Simulation summary

* CsCuUS3 [Cmcm]: r²SCAN+rVV10 magnetic moment 2.00 μB per formula unit
* BiVSe4 [Pnna]: GGA-PBEsol magnetic moment 0.14 μB per formula unit